First-principles data

compound & space group & system & method & remark & result \\
\hline
PtF4 & Fdd2 & interstitial H & HSE06 & - & transition level above valence band (+1/0) 1.51 eV; transition level below conduction band (+1/0) 1.92 eV \\
Ti$_{4}$N$_{5}$ & I4/m & - & r2SCAN & - & mean Bader basin volume (Ti) 7.4 Å³; mean Bader basin volume (N) 12.4 Å³ \\
Ba$_{3}$In$_{2}$As$_{3}$P & C2 & under 2 GPa pressure & PBEsol & - & lowest optical phonon at the zone centre (negative if imaginary) 41.20 cm⁻¹ \\
Hf$_{3}$Co$_{8}$Au & P3m1 & - & r2SCAN & - & states at the Fermi level 1.01 per eV per atom \\
ZrGeSi & Cmcm & - & r2SCAN & - & elastic constant (C44) 90.6 GPa; elastic constant (C55) 119 GPa; elastic constant (C66) 94.3 GPa \\
Cs$_{2}$SnCd$_{2}$Te$_{4}$ & C2/m & - & r2SCAN & - & lowest optical phonon at the zone centre (negative if imaginary) 18.31 cm⁻¹; mean electronic relative permittivity 7.043; long-wavelength refractive index (mean over directions) 2.654 \\
Mg$_{3}$Al$_{7}$Si$_{4}$O$_{22}$ & Amm2 & - & r2SCAN shifted to the HSE06 gap & - & onset of direct absorption at 1 per μm 5.35 eV; computed onset above band gap 2.22 eV; onset of direct absorption at 10 per μm 8.74 eV; direct absorption at 589 nm 0.00 per μm; efficiency of an ideal solar cell 0.5 μm thick by direct absorption 0.2 % \\
Ba$_{2}$RhPaO$_{6}$ & Fm-3m & - & r2SCAN & - & field gradient Vzz (Ba) 0.00 ×10²¹ V/m²; field gradient Vzz (Rh) 0.00 ×10²¹ V/m²; field gradient Vzz (Pa) 0.00 ×10²¹ V/m²; field gradient Vzz (O) 5.72 ×10²¹ V/m²; field gradient's asymmetry (O) 0.00; quadrupole coupling size (O) 3.54 MHz \\
KIrS$_{2}$(11-20) slab & R-3m & 5.6 Å slab & PBEsol & - & work function 3.51 eV \\
BeCdZn$_{3}$Se$_{5}$ & Imm2 & - & r2SCAN & - & lowest optical phonon at the zone centre (negative if imaginary) 40.56 cm⁻¹; mean electronic relative permittivity 6.296; long-wavelength refractive index (mean over directions) 2.509 \\
mercury peroxide & Pa-3 & under 15 GPa pressure & LAK & - & computed band gap 0.27 eV \\
strontium hydroxide & Pnma & Tm dopant on a Sr site (TmSr) & r2SCAN with HSE06 band edges & further charges may be stable & zero phonon line (hole capture at charge -1) 5.66 eV; relaxation energy (hole capture at charge -1) 0.74 eV; mean phonon energy (hole capture at charge -1) 178 meV; classical barrier to nonradiative capture (hole capture at charge -1) 8.21 eV; emission peak if radiative (hole capture at charge -1) 4.92 eV \\